DFT results

scheelite-type samarium arsenate | r²SCAN | volume of the unit cell: 294.7 Å³ | number of formula units Z: 4 | volume per atom: 12.28 Å³
indium vanadate (InVO4) [P2_1/m, #11] | r2SCAN+U | volume of the unit cell (Z = 2): 152.4 Å³
La2GeCl2 [R-3m, #166] | vdW-DF-C09 | volume of the unit cell (hexagonal axes, Z = 3): 442.5 Å³ | volume per atom: 29.50 Å³
C10H10Cl2ZnN6O2 [P-1] | rVV10 | volume of the unit cell: 316.2 Å³ | number of atoms in the cell: 31